Computed values

MgPdZn3 (space group P21/m) / DFT-r2SCAN / states at the Fermi level 0.23 per eV per atom
CaYPtCu (space group Amm2) / DFT-r2SCAN / states at the Fermi level 0.69 per eV per atom
SrAgAu (space group Pnma) / DFT-r2SCAN / states at the Fermi level 0.30 per eV per atom
La2PdTe (space group Cmcm) / r²SCAN+rVV10 / states at the Fermi level 0.67 per eV per atom
Fe5PdPt6 (space group Cmmm) / DFT-r2SCAN / states at the Fermi level 0.52 per eV per atom
ScIrGe (space group Pnma) / DFT-r2SCAN / states at the Fermi level 0.24 per eV per atom
SrZn2Ga5 (space group Immm) / DFT-r2SCAN / states at the Fermi level 0.22 per eV per atom
Ti2GaGe (space group P2_1/m) / DFT-r2SCAN / states at the Fermi level 0.49 per eV per atom
Ni5PdGa2 (space group Pbam) / DFT-r2SCAN / states at the Fermi level 0.55 per eV per atom
TiAgAu (space group P4/nmm) / DFT-r2SCAN / states at the Fermi level 0.45 per eV per atom
In8Sn2Bi (space group C2/m) / DFT-r2SCAN / states at the Fermi level 0.47 per eV per atom
Mn2OF3 (space group C2/m) / r²SCAN+U / states at the Fermi level 0.13 per eV per atom
MgV4GaC2 (space group P-6m2) / DFT-r2SCAN / states at the Fermi level 0.52 per eV per atom
SrY2Si6 (space group P6/mmm) / DFT-r2SCAN / states at the Fermi level 0.51 per eV per atom
ScIr4ZnGa2 (space group P4/mmm) / DFT-r2SCAN / states at the Fermi level 0.16 per eV per atom
Mg4Zn (space group I4/m) / DFT-r2SCAN / states at the Fermi level 0.36 per eV per atom